{"compound": "wurtzite GaP", "space_group": "P63mc", "system": "P on Ga's site", "method": "r2SCAN with HSE06 band edges", "zero-phonon line (ZPL) for electron capture at q = +1 [eV]": 1.19, "structural relaxation energy after a defect of charge +1 captures an electron [eV]": 0.45, "mean phonon energy E_ph for capture of an electron by the +1 charge state [meV]": 24, "lower bound on the electron–phonon coupling strength (Huang–Rhys S) for electron capture at defect charge +1": 18.7, "classical NMP barrier (e⁻ capture, initial charge state +1) [eV]": 0.31, "emission peak energy for radiative electron capture in charge state +1 [eV]": 0.74}
{"compound": "c-In₂O₃", "system": "O self-interstitial (Oᵢ)", "method": "DD-RSH-CAM", "no-phonon line energy for hole trapping by the defect in charge state 0 [eV]": 1.87, "E_rel (h⁺ capture at q = 0) [eV]": 1.45, "average phonon energy ⟨ħω⟩ for hole trapping at a defect of charge 0 [meV]": 68, "lower bound on the HR factor for hole capture at charge 0": 21.3, "classical energy barrier for hole capture by multiphonon emission at charge 0 [eV]": 0.03}
{"compound": "triclinic Pb₂B₂O₅", "space_group": "P1, triclinic", "system": "Pb self-interstitial (Pbᵢ)", "method": "r2SCAN with HSE06 band edges", "remark": "further charges may be stable", "no-phonon line energy for hole trapping by the defect in charge state +1 [eV]": 2.17, "E_rel (h⁺ capture at q = +1) [eV]": 0.59, "average phonon energy ⟨ħω⟩ for hole trapping at a defect of charge +1 [meV]": 52, "classical energy barrier for hole capture by multiphonon emission at charge +1 [eV]": 1.07, "luminescence band maximum for radiative capture of a hole by the defect with charge +1 [eV]": 1.58, "300 K emission peak width (FWHM) for capture of a VBM hole by the +1 charge state [eV]": 0.47}
{"compound": "orthorhombic Rb₂Pt₃S₄", "space_group": "Fmmm, orthorhombic", "system": "substitutional Cl impurity at the S site (ClS)", "method": "r2SCAN+rVV10 with HSE06 band edges", "no-phonon line energy for hole trapping by the defect in charge state 0 [eV]": 1.21, "E_rel (h⁺ capture at q = 0) [eV]": 0.48, "average phonon energy ⟨ħω⟩ for hole trapping at a defect of charge 0 [meV]": 22, "lower bound on the HR factor for hole capture at charge 0": 22.1, "classical energy barrier for hole capture by multiphonon emission at charge 0 [eV]": 0.28, "luminescence band maximum for radiative capture of a hole by the defect with charge 0 [eV]": 0.73}
{"compound": "wurtz-stannite Li₂CdSnS₄", "system": "vacancy on the Li sublattice (VLi)", "method": "r2SCAN with HSE06 band edges", "remark": "further charges may be stable", "zero-phonon line (ZPL) for electron capture at q = 0 [eV]": 2.04, "structural relaxation energy after a defect of charge 0 captures an electron [eV]": 0.61, "mean phonon energy E_ph for capture of an electron by the 0 charge state [meV]": 28, "lower bound on the electron–phonon coupling strength (Huang–Rhys S) for electron capture at defect charge 0": 21.5, "classical NMP barrier (e⁻ capture, initial charge state 0) [eV]": 0.85, "emission peak energy for radiative electron capture in charge state 0 [eV]": 1.43}
{"compound": "CaGeO₃ garnet", "system": "substitutional N impurity at the O site (NO), crystallographic site 16f, atomic coordinates (0.14, 0.47, 0.56)", "method": "r2SCAN with HSE06 band edges", "remark": "further charges may be stable", "zero-phonon line (ZPL) for electron capture at q = 0 [eV]": 2.32, "structural relaxation energy after a defect of charge 0 captures an electron [eV]": 1.20, "mean phonon energy E_ph for capture of an electron by the 0 charge state [meV]": 60, "lower bound on the electron–phonon coupling strength (Huang–Rhys S) for electron capture at defect charge 0": 20.1, "classical NMP barrier (e⁻ capture, initial charge state 0) [eV]": 0.26, "emission peak energy for radiative electron capture in charge state 0 [eV]": 1.13}
{"compound": "cubic Zn₈Se₇S", "space_group": "F4̄3m, cubic", "system": "substitutional Fe impurity at the Zn site (FeZn), 16e (0.62, 0.62, 0.62)", "method": "r2SCAN with HSE06 band edges", "zero-phonon line (ZPL) for electron capture at q = +1 [eV]": 1.76, "structural relaxation energy after a defect of charge +1 captures an electron [eV]": 0.22, "mean phonon energy E_ph for capture of an electron by the +1 charge state [meV]": 25, "lower bound on the electron–phonon coupling strength (Huang–Rhys S) for electron capture at defect charge +1": 8.8, "classical NMP barrier (e⁻ capture, initial charge state +1) [eV]": 2.70, "emission peak energy for radiative electron capture in charge state +1 [eV]": 1.54}
{"compound": "triclinic K₂GeSe₃", "space_group": "P1̄, triclinic", "system": "vacancy on the K sublattice (VK), crystallographic site 2i, (x, y, z) = (0.1, 0.2, 0.12)", "method": "r2SCAN+rVV10 with HSE06 band edges", "remark": "further charges may be stable", "zero-phonon line (ZPL) for electron capture at q = 0 [eV]": 1.78, "structural relaxation energy after a defect of charge 0 captures an electron [eV]": 0.95, "mean phonon energy E_ph for capture of an electron by the 0 charge state [meV]": 18, "lower bound on the electron–phonon coupling strength (Huang–Rhys S) for electron capture at defect charge 0": 53.7, "classical NMP barrier (e⁻ capture, initial charge state 0) [eV]": 0.18, "emission peak energy for radiative electron capture in charge state 0 [eV]": 0.83}
{"compound": "tetragonal AgMg₂InS₄", "space_group": "I4̄2m, tetragonal", "system": "substitutional Li impurity at the Mg site (LiMg)", "method": "r2SCAN with HSE06 band edges", "remark": "further charges may be stable", "zero-phonon line (ZPL) for electron capture at q = 0 [eV]": 2.02, "structural relaxation energy after a defect of charge 0 captures an electron [eV]": 0.31, "mean phonon energy E_ph for capture of an electron by the 0 charge state [meV]": 34, "lower bound on the electron–phonon coupling strength (Huang–Rhys S) for electron capture at defect charge 0": 9.2, "classical NMP barrier (e⁻ capture, initial charge state 0) [eV]": 2.32, "emission peak energy for radiative electron capture in charge state 0 [eV]": 1.71}
{"compound": "monoclinic Bi₂O₂(SO₄)", "space_group": "C2/c, monoclinic", "system": "vacancy on the O sublattice (VO), crystallographic site 8f, atomic coordinates (0.25, 0.47, 0.62)", "method": "r2SCAN with HSE06 band edges", "remark": "further charges may be stable", "no-phonon line energy for hole trapping by the defect in charge state 0 [eV]": 2.36, "E_rel (h⁺ capture at q = 0) [eV]": 0.88, "average phonon energy ⟨ħω⟩ for hole trapping at a defect of charge 0 [meV]": 38, "lower bound on the HR factor for hole capture at charge 0": 23.5, "classical energy barrier for hole capture by multiphonon emission at charge 0 [eV]": 0.62, "luminescence band maximum for radiative capture of a hole by the defect with charge 0 [eV]": 1.47}
{"compound": "1T-ZrS2", "space_group": "P-3m1", "system": "Nb on Zr's site", "method": "HSE06", "no-phonon line energy for hole trapping by the defect in charge state 0 [eV]": 1.02, "E_rel (h⁺ capture at q = 0) [eV]": 0.36, "average phonon energy ⟨ħω⟩ for hole trapping at a defect of charge 0 [meV]": 37, "lower bound on the HR factor for hole capture at charge 0": 9.7, "classical energy barrier for hole capture by multiphonon emission at charge 0 [eV]": 0.30, "luminescence band maximum for radiative capture of a hole by the defect with charge 0 [eV]": 0.66}
{"compound": "triclinic SrSb₂F₁₂", "space_group": "P1̄, triclinic", "system": "vacancy on the F sublattice (VF), crystallographic site 2i, (x, y, z) = (0.44, 0.79, 0.09)", "method": "r2SCAN+rVV10 with HSE06 band edges", "remark": "further charges may be stable", "no-phonon line energy for hole trapping by the defect in charge state 0 [eV]": 5.12, "E_rel (h⁺ capture at q = 0) [eV]": 1.63, "average phonon energy ⟨ħω⟩ for hole trapping at a defect of charge 0 [meV]": 58, "lower bound on the HR factor for hole capture at charge 0": 28.1, "classical energy barrier for hole capture by multiphonon emission at charge 0 [eV]": 1.88, "luminescence band maximum for radiative capture of a hole by the defect with charge 0 [eV]": 3.49}
{"compound": "hexagonal Dy₃AgGeS₇", "space_group": "P6₃, hexagonal", "system": "substitutional Sr impurity at the Ag site (SrAg)", "method": "r2SCAN with HSE06 band edges", "no-phonon line energy for hole trapping by the defect in charge state -1 [eV]": 2.04, "E_rel (h⁺ capture at q = -1) [eV]": 0.44, "average phonon energy ⟨ħω⟩ for hole trapping at a defect of charge -1 [meV]": 29, "lower bound on the HR factor for hole capture at charge -1": 15.3, "classical energy barrier for hole capture by multiphonon emission at charge -1 [eV]": 1.48, "luminescence band maximum for radiative capture of a hole by the defect with charge -1 [eV]": 1.61}
{"compound": "orthorhombic BaSbO₂F", "space_group": "Cmcm, orthorhombic", "system": "vacancy on the F sublattice (VF)", "method": "r2SCAN with HSE06 band edges", "remark": "further charges may be stable", "no-phonon line energy for hole trapping by the defect in charge state 0 [eV]": 2.89, "E_rel (h⁺ capture at q = 0) [eV]": 0.65, "average phonon energy ⟨ħω⟩ for hole trapping at a defect of charge 0 [meV]": 47, "lower bound on the HR factor for hole capture at charge 0": 13.7, "classical energy barrier for hole capture by multiphonon emission at charge 0 [eV]": 1.94, "luminescence band maximum for radiative capture of a hole by the defect with charge 0 [eV]": 2.24}
{"compound": "hexagonal BaAl(BO₃)F₂", "space_group": "P6̄2c, hexagonal", "system": "substitutional Be impurity at the B site (BeB)", "method": "r2SCAN with HSE06 band edges", "remark": "further charges may be stable", "zero-phonon line (ZPL) for electron capture at q = 0 [eV]": 6.70}
{"compound": "4H-GaSe", "system": "substitutional I impurity at the Se site (ISe), 2a (0, 0, 0.36)", "method": "r2SCAN+rVV10 with HSE06 band edges", "no-phonon line energy for hole trapping by the defect in charge state 0 [eV]": 1.27, "E_rel (h⁺ capture at q = 0) [eV]": 0.71, "average phonon energy ⟨ħω⟩ for hole trapping at a defect of charge 0 [meV]": 15, "lower bound on the HR factor for hole capture at charge 0": 47.0, "classical energy barrier for hole capture by multiphonon emission at charge 0 [eV]": 0.11, "luminescence band maximum for radiative capture of a hole by the defect with charge 0 [eV]": 0.57}